Simulation summary

Crystal; Space group; Functional; V/N [Å³ per atom]
cesium chromium tin chloride (CsCrSnCl₆); P312; r2SCAN+U+rVV10; 33.5